Calculated properties

* ZrTa2ReOs2 (P4/mmm): r2SCAN meta-GGA volume of the conventional unit cell (Z = 2) 198.1 Å³
* InAlS3 (Cc): HSE06+D3 volume of the conventional unit cell 454.0 Å³, number of atoms in the cell 20